Simulation summary

formula	symmetry	functional	remark	result
Sr5V2CrO10	Cm	PBE+U	-	unit cell volume (Z = 2) 523.8 Å³
Cs4Cd2SnSi	Amm2	GGA-PBEsol	-	volume of the conventional unit cell 664.1 Å³; number of formula units Z 2
orthorhombic barium disilicide	-	r²SCAN	-	cell volume (Z = 8) 707.5 Å³
BaMg8Zn4	I4/mmm	r²SCAN	-	unit-cell volume (26 atoms) 554.3 Å³; volume per atom 21.32 Å³
InSn3	Fm-3m	GGA-PBEsol	doubtful: the k-mesh, or the interpolation on it, may be too coarse	unit cell volume (Z = 4) 421.6 Å³; volume per atom 26.35 Å³
HgZnTe2	P3m1	Stillinger-Weber (force field)	-	conventional cell volume 123.5 Å³; number of formula units Z 1
MgGeP2O8	C2/m	HSE	-	unit cell volume 253.2 Å³; number of atoms in the cell 24
RaNiCl6	R-3m	r²SCAN+rVV10	-	unit cell volume (hexagonal axes, Z = 3) 583.3 Å³
ordered Rb0.5K0.5LuS2	C2/m	PET-OMat-S (machine-learned potential)	-	unit cell volume 412.9 Å³; number of atoms in the cell 16
Sr4CrMoO8	Cmmm	PET-OMat-S (machine-learned potential)	-	conventional cell volume (28 atoms) 397.1 Å³
LiBaScSb2	I-4m2	LDA	-	conventional cell volume (Z = 2) 279.8 Å³
Ca2BaTe3	P-3m1	r²SCAN	-	unit cell volume 217.0 Å³; number of formula units Z 1; volume per atom 36.17 Å³
Ge4S2SeTe	Pmmm	GGA-PBEsol	-	unit cell volume 171.8 Å³; number of atoms in the cell 8
BeHgS2	P-4m2	GGA-PBEsol	-	volume of the unit cell (Z = 1) 76.25 Å³; volume per atom 19.06 Å³
K2V(PO4)2	P-3	r²SCAN+U	-	unit cell volume 378.8 Å³; number of atoms in the cell 26
Pd4AuSn	C2/m	GGA-PBEsol	-	cell volume V (Z = 2) 188.5 Å³; volume per atom 15.71 Å³
apatite calcium fluoride phosphate	-	r²SCAN+D3	-	unit cell volume (42 atoms) 514.5 Å³
La2Pd4PtSn3	P-4m2	r²SCAN	-	unit cell volume 219.3 Å³; number of atoms in the cell 10
barium titanium oxide	I4/m	PET-OMat-S (machine-learned potential)	-	unit cell volume 635.5 Å³; number of formula units Z 8
PbFCl-type SrFCl	-	LDA	-	unit cell volume (Z = 2) 110.1 Å³
Al2PAs	P-4m2	GGA-PBEsol	-	conventional cell volume 86.83 Å³; number of formula units Z 1
PbBi2TiO6	Pmm2	GGA-PBEsol	-	cell volume 168.9 Å³; number of atoms in the cell 10; volume per atom 16.89 Å³
InGaS2	P21/m	HSE	-	unit-cell volume 233.0 Å³; number of formula units Z 2
PtGeO2	P4/nmm	rev-vdW-DF2	-	unit cell volume 104.1 Å³; number of formula units Z 2